DFT results

Q: What does r2SCAN+U give for bismuth ferrite (BiFeO₃) in P4mm?
A: The unit cell volume (Z = 1) is 66.30 Å³.